r²SCAN+rVV10 gives Rb$_3$Mg$_2$NpSe$_6$ [C2/m, monoclinic] a modulus of the Np atomic spin moment with SO coupling of 2.43 μB.
r²SCAN+SOC gives WMo$_2$Te$_4$Se$_2$ [P3m1, trigonal] (remark: The undoped crystal's own electrons and holes change the coefficient by 10 μV/K or more up to 10¹⁹ per cm³ at 600 K and up to 10²⁰ at 900 K, and the second set's often at heavier doping and lower temperature too. Those values, of which some even have their sign reversed, hang on the gap, and on giving electrons and holes the same relaxation time. r2SCAN usually makes a gap too narrow. HSE06 gives these bands a gap of 0.71 eV) a 300 K conductivity-to-relaxation-time ratio (undoped) of 0.00021 ×10¹⁸ per Ω m s, a 600 K conductivity-to-relaxation-time ratio (undoped) of 0.057 ×10¹⁸ per Ω m s and a 900 K conductivity-to-relaxation-time ratio (undoped) of 0.47 ×10¹⁸ per Ω m s.
vdW-DF-C09 predicts that YCuMg5 [P4/mmm] has a formation energy from the elements of 0.0 eV per atom.
DFT-PBEsol predicts that Ba2Er2O5 [C2/m] has a ⟨d$_{NN}$⟩ (Er site, 6-fold coordination) of 2.293 Å.
r²SCAN+rVV10 gives TlYTe$_4$ [P4/nbm, tetragonal] an average volume per atom of 33 A^3/atom.
DFT-r2SCAN gives Li4As2O7 [P-1] a theoretical density of 3.17 g/cc, a formation energy with respect to competing phases of 12 meV atom⁻¹ and a cohesion energy of 4.36 eV per atom.
DFT-r2SCAN predicts that the (010) surface of ZnVSF5 [P-1] (ending in F (out of 3 F) over S) has a work function of 5.8 eV.
DFT-r2SCAN predicts that V3Cr5 [P4/mmm] has a compression modulus of 116 GPa.
r²SCAN with HSE06 band edges gives the point defect H$_\text{i}$ in majindeite (Mg$_2$Mo$_3$O$_8$) (in the growth that favours it most) a defect formation enthalpy with the Fermi energy at midgap of 0.83 eV.
DFT (LDA) gives the (110) facet of chalcopyrite BeGeN$_2$ (7.4 Å film) (remark: doubtful: it includes the strain energy of another functional's geometry) a surface energy σ of 2.7 J/m2.
DFT-HSE06 predicts that CaBi$_2$Se$_4$ [R-3m, rhombohedral] has a calculated bandgap of 1.5 eV.
PBE0 gives Mg on Si's site next to interstitial Na in alpha-quartz SiO2 [P3221] (remark: the host may rearrange around Mg_Si–Na_i(+2); the host may rearrange around Mg_Si–Na_i(+1)) a (+2/+1) thermodynamic transition level above the valence band edge of 0.75 eV.